DFT results

crystal, space group, method, remark, result
sodium terbium tungsten oxide NaTbW2O8, P1, r²SCAN, -, conventional cell volume 151.9 Å³; number of formula units Z 1
InAlSbAs, P3m1, SevenNet-0 (machine-learned potential), -, conventional cell volume (4 atoms) 119.6 Å³
Zn4Re2Te5O26, P-3, HSEsol, -, conventional cell volume 457.3 Å³; number of atoms in the cell 37; volume per atom 12.36 Å³
cesium hafnium telluride CsHf3Te3, P63/m, r2SCAN+rVV10, -, conventional cell volume (Z = 2) 465.1 Å³
Rb2AgSbCl6, Fm-3m, CHGNet 0.3.0+D3(BJ) (machine-learned potential), -, conventional cell volume 1171 Å³; number of atoms in the cell 40
Pb4SnSe3TeS, Pm, PBEsol, -, conventional cell volume 571.5 Å³; number of formula units Z 2; volume per atom 28.57 Å³
Bi2TiAlO6, P4/mmm, PBEsol, -, conventional cell volume (10 atoms) 113.7 Å³; volume per atom 11.37 Å³
LaAu2Ge2, I4/mmm, PBE0, -, conventional cell volume 208.9 Å³; number of atoms in the cell 10
VGeAl, Fdd2, AM05, -, conventional cell volume (24 atoms) 342.2 Å³
AgCu2AsTe4, I-42m, rev-vdW-DF2, -, conventional cell volume (16 atoms) 468.0 Å³; volume per atom 29.25 Å³
Cd5ZnSe3Te3, P3m1, r²SCAN, -, conventional cell volume (12 atoms) 371.0 Å³
SrZn2O3, Immm, r²SCAN, -, conventional cell volume (Z = 2) 148.6 Å³; volume per atom 12.38 Å³
molybdenum vanadium carbide MoVC2, P-3m1, PBEsol, -, conventional cell volume (Z = 1) 38.83 Å³
FeW, Pm-3m, PBE, -, conventional cell volume (Z = 1) 27.32 Å³
strontium cobalt gallium boride SrCo2Ga2B, P4/mmm, r²SCAN, -, conventional cell volume 91.08 Å³; number of formula units Z 1; volume per atom 15.18 Å³
magnesium mercury selenide MgHg2Se3, Cm, N12, -, conventional cell volume (12 atoms) 338.1 Å³
intermetallic CoSn4, P4/nbm, PBEsol, -, conventional cell volume 216.2 Å³; number of atoms in the cell 10
tin hafnium oxide SnHfO4, Cmmm, MACE-MPA-0+D3(BJ) (machine-learned potential), -, conventional cell volume (Z = 2) 150.1 Å³; volume per atom 12.51 Å³
LiInIr4O8, F-43m, SevenNet-0 (machine-learned potential), -, conventional cell volume 699.9 Å³; number of formula units Z 4
Ca8BiAs3O2, Amm2, r²SCAN, -, conventional cell volume 666.6 Å³; number of formula units Z 2
platinum nickel silicide Pt3NiSi4, Cm, PET-OMat-S (machine-learned potential), -, conventional cell volume (Z = 4) 465.2 Å³
MgCdSSe, R3m, PBEsol, -, "conventional cell volume (hexagonal axes, 12 atoms) 304.0 Å³"
Cs2Rb3AgO2Te, Pmm2, PBEsol, -, conventional cell volume 315.3 Å³; number of formula units Z 1
intermetallic CoPtCu3Al3, P4mm, MACE-MPA-0 (machine-learned potential), -, conventional cell volume 102.3 Å³; number of formula units Z 1
Bi12GeO20, I23, PBE0, -, conventional cell volume (66 atoms) 1064 Å³
KAlSbH, P3m1, r2SCAN+rVV10, -, conventional cell volume (Z = 1) 98.36 Å³
intermetallic Ti2Pt, I4/mmm, HSE06, -, conventional cell volume (6 atoms) 94.49 Å³
titanium platinum silicide TiPtSi, P-62m, LAK, -, conventional cell volume 135.5 Å³; number of formula units Z 3; volume per atom 15.05 Å³
2H-Si, -, PET-OMAD-S (machine-learned potential), -, conventional cell volume 80.12 Å³; number of atoms in the cell 4
magnesium zinc telluride MgZnTe2, P3m1, PBEsol, -, conventional cell volume (4 atoms) 122.6 Å³
TiAs2O6ClF, P3, LDA, doubtful: it relaxed to a cell whose proportions differ from the given one's by over 8%, conventional cell volume 164.7 Å³; number of formula units Z 1; volume per atom 14.98 Å³
mercury indium selenide HgIn2Se2, R-3m, HSE06, -, conventional cell volume (hexagonal axes) 523.4 Å³; number of atoms in the cell 15